First-principles data

Compound	Symmetry	Functional	Result
La2AgSi	Fm-3m	optB88-vdW	cell volume 424.9 Å³; number of atoms in the cell 16; volume per atom 26.55 Å³
Ga3AlN4	Pm	PBE	cell volume 91.82 Å³; number of formula units Z 1
Cs2Pt3CdTl4	P6/mmm	r2SCAN	cell volume 394.1 Å³; number of formula units Z 1; volume per atom 39.41 Å³
CaBi2Nb2O9 (bismuth calcium niobate)	Cmc21	r2SCAN	cell volume (Z = 4) 752.1 Å³
GaSCl	P21/m	HSE06+D3	cell volume 155.6 Å³; number of atoms in the cell 6
Li4SSe	P4/mmm	PET-OMat-S+D3(BJ) (machine-learned potential)	cell volume 92.85 Å³; number of formula units Z 1
rocksalt germanium(II) selenide	-	r2SCAN	cell volume 177.4 Å³; number of atoms in the cell 8
diamond cubic elemental silicon	Fd-3m	PBEsol	cell volume 160.6 Å³; number of atoms in the cell 8; volume per atom 20.07 Å³
Sc2Te	P63mc	r²SCAN+D3(BJ)-ATM	cell volume (Z = 2) 155.9 Å³
Ta2Re4Mo	C2/m	r²SCAN-L	cell volume 221.9 Å³; number of atoms in the cell 14
RbKPdBr4	Pmmm	PET-OMAD-S+D3(BJ) (machine-learned potential)	cell volume (7 atoms) 222.8 Å³
Ag3In3Te5Se	Cm	r2SCAN	cell volume (Z = 2) 635.2 Å³; volume per atom 26.47 Å³
Pb2MgTeO6	C2/m	r²SCAN+U	cell volume 255.6 Å³; number of atoms in the cell 20
Ag2Hg2InAsSe6	Cm	BEEF-vdW	cell volume 710.2 Å³; number of atoms in the cell 24; volume per atom 29.59 Å³
GaAlSb2	Cm	PBE	cell volume 721.3 Å³; number of formula units Z 6
L12 scandium trialuminide	-	PET-OMat-S (machine-learned potential)	cell volume (Z = 1) 69.18 Å³
Tl4CdHgSe4	P2/m	LDA	cell volume 267.6 Å³; number of atoms in the cell 10
Sb2SiTe4	R-3m	rev-vdW-DF2	cell volume (hexagonal axes) 638.2 Å³; number of atoms in the cell 21
MgSnZn2O4	P2/m	r2SCAN	cell volume 93.24 Å³; number of formula units Z 1
Mn2Ga4O9	Pbam	PBE+U	cell volume (30 atoms) 405.0 Å³
Ba2Sn2HfZr3O12	Cm	PBEsol	cell volume 579.0 Å³; number of formula units Z 2
AgAuI2	C2	LDA	cell volume 230.6 Å³; number of atoms in the cell 8
Cs3CeNp3S8	R-3m	r²SCAN+rVV10	cell volume (hexagonal axes, 45 atoms) 1432 Å³
MgH2 (magnesium dihydride)	Fm-3m	PBEsol	cell volume (Z = 4) 105.1 Å³